Computed values

Within PBEsol, Fe4PtNi3 in P4/mmm, No. 123 (remark: another spin order may be lower) is found to have a total magnetic moment of 12.70 μB per formula unit.